Formula & Symmetry & Theory & Result \\
\hline
CuF & F-43m & PET-OMATPES (a learned potential that was trained on r2SCAN), at its own relaxed structure and not DFT's & unit cell volume (Z = 4) 108.7 Å³ \\
La$_2$RhNi$_2$ & Immm, orthorhombic & DFT-PBEsol & unit cell volume (10 atoms) 188.9 Å³ \\
SrBSe$_3$ & P2$_1$/c, monoclinic & r2SCAN+rVV10 & unit cell volume (Z = 4) 503.4 Å³; volume per atom 25.17 Å³ \\
Hg5S2Se2Te & R3m & r2SCAN+rVV10 & unit cell volume (hexagonal axes) 860.8 Å³; number of atoms in the cell 30 \\